{"formula": "ZrRh3/Si(111) Schottky contact", "xc": "r2SCAN", "interface energy [J m⁻²]": -1.39}
{"formula": "α-FeSi2/Si(110) Schottky contact, with Ga segregated at the interface", "xc": "r2SCAN", "interface energy [J m⁻²]": 1.26}
{"formula": "Ca5Si3/SiGe(110) Schottky contact", "xc": "r2SCAN", "interface energy [J m⁻²]": 0.166}
{"formula": "VZn3/3C-SiC(110) Schottky contact", "xc": "r2SCAN", "interface energy [J m⁻²]": 2.39}
{"formula": "VB/SiGe(110) Schottky contact", "xc": "r2SCAN", "interface energy [J m⁻²]": 1.81}
{"formula": "CaSi/diamond(001) Schottky contact", "xc": "r2SCAN", "interface energy [J m⁻²]": 3.94}
{"formula": "YSi/ZnSe(001) Schottky contact", "xc": "r2SCAN", "interface energy [J m⁻²]": -1.14}
{"formula": "Y3Si5 on Si(111), with segregated Mo", "xc": "r2SCAN", "interface energy [J m⁻²]": 0.652}
{"formula": "Ti5Si3/Si(111) Schottky contact, with C segregated at the interface", "xc": "r2SCAN", "interface energy [J m⁻²]": 0.40}
{"formula": "La5Si3/CdS(10-10) Schottky contact", "xc": "r2SCAN", "interface energy [J m⁻²]": -2.01}
{"formula": "RhSi/Si(111) Schottky contact, with P segregated at the interface", "xc": "r2SCAN", "interface energy [J m⁻²]": 0.85}
{"formula": "NiGe on F-terminated diamond(001)", "xc": "r2SCAN", "interface energy [J m⁻²]": -2.61}
{"formula": "Pd2Ga/InP(001) Schottky contact", "xc": "r2SCAN", "interface energy [J m⁻²]": 0.75}
{"formula": "Cd/GaN(0001) Schottky contact", "xc": "r2SCAN", "interface energy [J m⁻²]": 0.96}
{"formula": "Cr3Si on In2AsP(110)", "xc": "r2SCAN", "interface energy [J m⁻²]": 1.97}
{"formula": "Ti5Si3/ZnTe(110) Schottky contact", "xc": "r2SCAN", "interface energy [J m⁻²]": 0.94}
{"formula": "ScPt/AlGaN2(10-10) Schottky contact", "xc": "r2SCAN", "interface energy [J m⁻²]": -0.20}
{"formula": "Li/3C-SiC(110) Schottky contact", "xc": "r2SCAN", "interface energy [J m⁻²]": 1.05}
{"formula": "WSi2/4H-SiC(0001) Schottky contact", "xc": "r2SCAN", "interface energy [J m⁻²]": 2.44}
{"formula": "La/AlSb(110) Schottky contact", "xc": "r2SCAN", "interface energy [J m⁻²]": -2.87}
{"formula": "Ba/InAlAs2(110) Schottky contact", "xc": "r2SCAN", "interface energy [J m⁻²]": -1.93}
{"formula": "YB12/SiGe(001) Schottky contact", "xc": "r2SCAN", "interface energy [J m⁻²]": 1.47}
{"formula": "Er3Si5/InAs(001) Schottky contact", "xc": "r2SCAN", "interface energy [J m⁻²]": 0.16}
{"formula": "PtIn2 on 3C-SiC(001)", "xc": "r2SCAN", "interface energy [J m⁻²]": 0.81}